Computed values

Sc3SiC (Pm-3m); MACE-MPA-0 (machine-learned potential); lowest optical phonon at the zone centre (negative if imaginary) 136.6 cm⁻¹
HfNi$_5$ (Cmmm); hybrid DFT (HSE06); lowest optical phonon at the zone centre (negative if imaginary) 123.4 cm⁻¹
Hf$_2$WAl$_3$ (R-3m); SG4; lowest optical phonon at the zone centre (negative if imaginary) 99.79 cm⁻¹
Bi$_2$O$_2$S (P-3m1), (0001)-plane biaxial strain: +2%; AM05; lowest optical phonon at the zone centre (negative if imaginary) 66.34 cm⁻¹